Simulation summary

Calculations on AlFeBaO₄ (C2) with r2SCAN+U yield a heat of formation of -2.76 eV/atom.
With SCAN, we obtain for LuNi2Ge2 (I4/mmm) (remark: doubtful: it includes the strain energy of another functional's geometry) a heat of formation of -0.71 eV/atom.